With HSE06, we obtain for the O vacancy (V_O) in MgSr2BaSi2O8 in #164 (Wyck. 6i, x/a = 0.18, y/b = 0.82, z/c = 0.68) (remark: further charges may be stable) a transition level above valence band (+2/0) of 3.44 eV, a transition level below conduction band (+2/0) of 3.22 eV, a transition level above valence band (0/-2) of 6.30 eV and a transition level below conduction band (0/-2) of 0.36 eV.